Computed values

According to DFT (r2SCAN), Cs2Ba(O2)2 (space group I-42d) has a ρ_calc of 4.67 g cm⁻³ and an atomisation energy per atom of 3.60 eV per atom.
According to r²SCAN+rVV10, Cu13Ti5Se16 (space group Fmm2) has a ρ_calc of 5.44 g cm⁻³, an energy relative to competing phases of 38 meV/atom and an atomisation energy per atom of 4.22 eV per atom.
At the DFT-PBE level, CaYbTe2 (space group Pnma) shows a ρ_calc of 6.01 g cm⁻³, an energy relative to competing phases of 21 meV/atom, an atomisation energy per atom of 3.68 eV per atom and an electronic DOS g(EF) of 0.23 per eV per atom.
According to DFT (r2SCAN), Tl4(BO3)Cl (space group Amm2) has a ρ_calc of 6.65 g cm⁻³, an energy relative to competing phases of 76 meV/atom and an atomisation energy per atom of 4.02 eV per atom.
According to DFT (r2SCAN), Pd2GaSb (space group Pmn21) has a ρ_calc of 9.40 g cm⁻³, an atomisation energy per atom of 3.90 eV per atom and an electronic DOS g(EF) of 0.266 per eV per atom.
According to DFT (r2SCAN), SmNiBi2 (space group P4/nmm) has a ρ_calc of 10.50 g cm⁻³, an energy relative to competing phases of 43 meV/atom and an electronic DOS g(EF) of 0.60 per eV per atom.
According to r²SCAN+rVV10, K2LiOCl (space group P4/mmm) has a ρ_calc of 2.19 g cm⁻³, an energy relative to competing phases of 72 meV/atom and an atomisation energy per atom of 3.33 eV per atom.
According to DFT-PBEsol, Na2CdO2 (space group Pbcn) has a ρ_calc of 4.32 g cm⁻³.
According to r²SCAN+rVV10, CuFe2GaTe4 (space group I-42m) has a ρ_calc of 5.77 g cm⁻³, an energy relative to competing phases of 82 meV/atom and an atomisation energy per atom of 3.51 eV per atom.
According to DFT (r2SCAN), Ni4BeAl (space group P4/mmm) has a ρ_calc of 7.35 g cm⁻³, an energy relative to competing phases of 9 meV/atom, an atomisation energy per atom of 4.76 eV per atom and an electronic DOS g(EF) of 0.45 per eV per atom.
At the r²SCAN+U level, RuVF8 (space group P2/c) shows a ρ_calc of 3.98 g cm⁻³ and an energy relative to competing phases of 37 meV/atom.
According to DFT (r2SCAN), Rb2LiTeBr (space group P4/nmm) has a ρ_calc of 3.48 g cm⁻³ and an atomisation energy per atom of 2.87 eV per atom.
According to r²SCAN+U+rVV10, NaMnTiBr6 (space group P312) has a ρ_calc of 4.00 g cm⁻³.
According to DFT (r2SCAN), SrLaNi2As2 (space group P63/mmc) has a ρ_calc of 6.48 g cm⁻³, an energy relative to competing phases of 21 meV/atom, an atomisation energy per atom of 4.50 eV per atom and an electronic DOS g(EF) of 0.33 per eV per atom.
At the DFT (r2SCAN) level, NaInAl2S4 (space group P4/mcc) shows a ρ_calc of 3.10 g cm⁻³, an energy relative to competing phases of 29 meV/atom and an atomisation energy per atom of 4.00 eV per atom.
At the r²SCAN+rVV10 level, Sc2GeTe (space group R-3m) shows a ρ_calc of 5.21 g cm⁻³, an energy relative to competing phases of 20 meV/atom, an atomisation energy per atom of 4.95 eV per atom and an electronic DOS g(EF) of 0.14 per eV per atom.